Computed values

Compound	Space group	Method	Result
La3Ag3Si2Ge	No. 174	PET-OMAD-S (machine-learned potential)	unit cell volume 196.7 Å³; number of atoms in the cell 9; volume per atom 21.86 Å³
half-Heusler LiGaSi	-	r2SCAN	unit cell volume (12 atoms) 198.1 Å³
K2MgFeF6	No. 65	PBE+U	unit cell volume (Z = 2) 280.2 Å³
La3YAl4O12	No. 229	MACE-MPA-0+D3(BJ) (machine-learned potential)	unit cell volume (Z = 2) 427.2 Å³
LuCoC	No. 131	r2SCAN	unit cell volume (6 atoms) 85.62 Å³
FePt5	Cmmm	PBEsol	unit cell volume 174.9 Å³; number of formula units Z 2; volume per atom 14.57 Å³
TiCoB	No. 63	r2SCAN	unit cell volume 127.4 Å³; number of atoms in the cell 12
In4NPSb2	No. 82	LDA	unit cell volume 410.8 Å³; number of atoms in the cell 16